First-principles data

We ran DFT-r2SCAN on CaMnHf₂Se₆ (space group P3̄1m) and found that its E_f is -1.54 eV/atom.
When TiCuZn (space group P6₃/mmc) is calculated with PBEsol+SOC (remark: doubtful: it includes the strain energy of another functional's geometry), the E_f is -0.15 eV/atom.
We ran DFT-PBEsol on W8AlC3 (space group P422) and found that its E_f is 0.35 eV/atom.
We ran DFT-r2SCAN on Ti2MnCo3 (space group Cmmm) and found that its E_f is -0.39 eV/atom.
When RbLiCN₂ (space group P2/c) is calculated with DFT-r2SCAN, the E_f is -0.62 eV/atom.
We ran DFT-PBEsol on Sn2GeSi (space group C2/m) and found that its E_f is 0.08 eV/atom.
When La₂CoPt (space group Amm2) is calculated with DFT-r2SCAN, the E_f is -0.56 eV/atom.
When LaZnO₂ (space group C2/m) is calculated with DFT-r2SCAN, the E_f is -2.65 eV/atom.